According to GGA-PBE, Na2In2S3 [C2/m] has a conventional cell volume (28 atoms) of 713.9 Å³ and a volume per atom of 25.50 Å³.
According to TM, Ba2CoAgN [P4/mmm] has a volume of the unit cell (Z = 1) of 115.8 Å³.
According to r²SCAN, BaSrRu2O6 [I4/mmm] has a volume of the unit cell of 503.2 Å³, a number of formula units Z of 4 and a volume per atom of 12.58 Å³.
At the r2SCAN+D4 level, rhombohedral Bi2Te3 [R-3m] shows a cell volume V (hexagonal axes) of 531.5 Å³ and a number of formula units Z of 3.
According to r²SCAN, Pd4Ge [Cmmm] has a unit-cell volume of 158.0 Å³ and a number of atoms in the cell of 10.
At the r2SCAN+D4 level, HgC4F6 [P-1] shows a cell volume V (Z = 1) of 153.7 Å³.
At the r²SCAN level, Y17FeZr6O36 [P1] shows a unit-cell volume of 859.2 Å³ and a number of atoms in the cell of 60.
According to GGA-PBEsol, VRh [P2/m] has a unit cell volume (Z = 3) of 79.05 Å³.
At the PET-MAD-S 1.6 (machine-learned potential) level, MgZr2Al [I4/mmm] shows a unit cell volume (8 atoms) of 163.8 Å³ and a volume per atom of 20.48 Å³.
At the r²SCAN level, BaIn2Ge2 [P-3m1] shows a volume of the unit cell of 142.6 Å³ and a number of atoms in the cell of 5.
According to HSE, PbNi4O8 [P-1] has a unit cell volume of 164.2 Å³ and a number of formula units Z of 1.
At the r2SCAN+rVV10 level, CaHfBi2 [R3m] shows a cell volume V (hexagonal axes, 12 atoms) of 357.4 Å³ and a volume per atom of 29.78 Å³.